Simulation summary

When AlAg2Sc3 (space group #123) is calculated with r2SCAN, the E above hull is 0.0 meV/atom, the cohesion energy is 3.91 eV/atom, the density of states at the Fermi energy is 0.53 per eV per atom, the bare Sommerfeld coefficient is 7.50 mJ/(mol K²) and the volumetric mass density is 5.29 g/cm³.

We ran r2SCAN on Ga9Ag2Ba3 (space group #71) and found that its E above hull is 94 meV/atom, its cohesion energy is 3.04 eV/atom, its density of states at the Fermi energy is 0.30 per eV per atom, its bare Sommerfeld coefficient is 9.8 mJ/(mol K²) and its volumetric mass density is 6.51 g/cm³.

When AgTi3 (space group #129) is calculated with r2SCAN, the E above hull is 59 meV/atom, the cohesion energy is 4.20 eV/atom, the density of states at the Fermi energy is 1.04 per eV per atom, the bare Sommerfeld coefficient is 9.80 mJ/(mol K²) and the volumetric mass density is 6.06 g/cm³.

When Al2NiLa8 (space group #12) is calculated with r2SCAN, the E above hull is 20 meV/atom, the cohesion energy is 4.16 eV/atom, the density of states at the Fermi energy is 0.96 per eV per atom, the bare Sommerfeld coefficient is 24.9 mJ/(mol K²) and the volumetric mass density is 6.16 g/cm³.

When Ba2IrGe2 (space group C2/m) is calculated with r2SCAN, the E above hull is 78 meV/atom, the cohesion energy is 4.41 eV/atom, the density of states at the Fermi energy is 0.41 per eV per atom, the bare Sommerfeld coefficient is 4.80 mJ/(mol K²), the volumetric mass density is 7.04 g/cm³ and the formation energy E_f calculated with spin–orbit coupling (SOC) is -0.608 eV/atom.

We ran r2SCAN on AgPtPd2 (space group #166) and found that its E above hull is 31 meV/atom, its cohesion energy is 4.22 eV/atom, its density of states at the Fermi energy is 0.99 per eV per atom, its bare Sommerfeld coefficient is 9.36 mJ/(mol K²), its volumetric mass density is 13.83 g/cm³ and its formation energy E_f calculated with spin–orbit coupling (SOC) is -0.037 eV/atom.

We ran r²SCAN+rVV10 on Bi4Ba3 (space group #63) and found that its E above hull is 14 meV/atom, its cohesion energy is 3.39 eV/atom, its density of states at the Fermi energy is 0.22 per eV per atom, its bare Sommerfeld coefficient is 3.57 mJ/(mol K²), its volumetric mass density is 7.54 g/cm³ and its formation energy E_f calculated with spin–orbit coupling (SOC) is -0.985 eV/atom.

We ran r²SCAN+rVV10 on Cr2PtTe6 (space group #162) and found that its E above hull is 26 meV/atom, its cohesion energy is 3.55 eV/atom, its density of states at the Fermi energy is 0.44 per eV per atom, its bare Sommerfeld coefficient is 9.45 mJ/(mol K²), its volumetric mass density is 7.54 g/cm³ and its formation energy E_f calculated with spin–orbit coupling (SOC) is -0.368 eV/atom.